Compound	Space group	Method	Result
Sc₂BC₂	I4/mmm, #139	DFT (r2SCAN)	unscreened plasma energy of free electrons 3.85 eV; least unscreened plasma energy over polarisations 2.94 eV; lowest plasmon 4.64 eV; width of clear window above plasmon 0.00 eV; sunlight absorbed by an opaque piece 59 %; daylight through a 10 nm film 42 %
Nb₄ReAl₃	I4/mcm, #140	DFT (r2SCAN)	energy of formation -0.32 eV per atom
Sr₅Sb₂O₂	Ima2, #46	r2SCAN + spin-orbit coupling	r2SCAN gap with the coupling 1.57 eV
Ta5Ru6Zn	Cmmm	DFT (r2SCAN)	states at Fermi level with spin-orbit coupling 0.82 per eV per atom; cohesive energy with spin-orbit coupling 6.73 eV/atom